{"compound": "Ba2LuRuO6", "space_group": "Fm-3m", "method": "r²SCAN", "Curie–Weiss temperature [K]": -270}
{"compound": "Fr2NaMoF6", "space_group": "Fm-3m", "method": "r2SCAN+U", "Curie–Weiss temperature [K]": -1.2}
{"compound": "K4IrO4", "space_group": "C2/m", "method": "r²SCAN", "Curie–Weiss temperature [K]": -9.0}
{"compound": "YFe2Al2C", "space_group": "P4/mmm", "method": "r²SCAN", "Curie–Weiss temperature [K]": -358}
{"compound": "Fr2TaAt6", "space_group": "I4/mmm", "method": "r2SCAN+rVV10", "Curie–Weiss temperature [K]": -27}
{"compound": "Co7(HPO4)4(PO4)2", "space_group": "P-1", "method": "r2SCAN+U", "Curie–Weiss temperature [K]": -2.2}